## Ta3W3B4 (space group Amm2)
r2SCAN results
Im ε_inter at ħω = 0.5 eV: 49
Im ε_inter at ħω = 0.75 eV: 48
Im ε_inter at ħω = 1 eV: 40
Im ε_inter at ħω = 1.25 eV: 34
Im ε_inter at ħω = 1.5 eV: 27
Im ε_inter at ħω = 2 eV: 23